Calculations on the tin hafnium ruthenium oxide Sn2HfRuO6 [No. 12] with TPSS (remark: another spin order may be lower) yield a net moment of 2.01 μB/formula unit.
With PBE+U, we obtain for Cr2O3 [R-3c] (remark: in its own antiferromagnetic order) a net moment of 0.00 μB/formula unit.
Calculations on FePt2Be [I4/mmm] with DFT-r2SCAN yield a net moment of 3.98 μB/formula unit.
With HISS, we obtain for CoNiCu2 [R-3m] (remark: doubtful: the cells may be in different spin or electronic states, so their differences needn't come from the stated change; another spin order may be lower) a net moment of 2.81 μB/formula unit.
With DFT-r2SCAN, we obtain for the lanthanum copper oxide La2Cu3O2 [No. 164] a net moment of 0.00 μB/formula unit.
Calculations on the titanium platinum boride Ti5Pt2B8 [No. 47] with DFT-r2SCAN yield a net moment of 0.00 μB/formula unit.
With DFT-r2SCAN, we obtain for Cs6MnFeO5 [Cm] (remark: another spin order may be lower) a net moment of 1.00 μB/formula unit.
Calculations on BaO6P2 [No. 1] with DFT-r2SCAN yield a net moment of 0.00 μB/formula unit.
Calculations on the indium manganese zirconium selenide In2MnZr2Se6 [No. 12] with DFT-PBEsol (remark: other calculations of this phase find no net moment) yield a net moment of 4.89 μB/formula unit.
Calculations on C12H36Cl12O6S6Tc3 [No. 2] with DFT (LDA) (remark: another spin order may be lower) yield a net moment of 9.0 μB/formula unit.
Calculations on Ra28In24OSe19 [Cm] with r2SCAN+rVV10 yield a net moment of 0.00 μB/formula unit.
With HSE12s, we obtain for CuOF [C2/m] (remark: another spin order may be lower) a net moment of 1.00 μB/formula unit.